1. C₁₀H₂₄P₂O₄ (C2/m): rVV10 mean atomic volume 9 A^3/atom
2. scandium hafnium arsenide ScHfAs₂ (I4₁/amd): DFT-r2SCAN mean atomic volume 20 A^3/atom
3. HgCd₃S₂Se₂ (R3m): PET-MAD-S 1.6 (machine-learned potential) mean atomic volume 22 A^3/atom
4. Li13Ag3 (Amm2): DFT-r2SCAN mean atomic volume 18 A^3/atom
5. niobium titanium silicide NbTiSi (P-62m): PET-OMat-S (machine-learned potential) mean atomic volume 16 A^3/atom
6. barium bismuth gallium oxide Ba₂BiGaO₅ (P2₁): r2SCAN+U mean atomic volume 17 A^3/atom
7. CdSnAs2 (P-4m2): DFT-PBEsol mean atomic volume 28 A^3/atom
8. cesium gallium telluride Cs₃GaTe₃ (C2/m): r2SCAN+rVV10 mean atomic volume 46 A^3/atom